DFT results

Q: What does DFT (PBEsol) give for Sc2InN3 (I4/mmm) (+0.75% biaxial strain in the (001) plane) (remark: without LO-TO splitting)?
A: The top zone-centre optical mode is 576 cm^-1.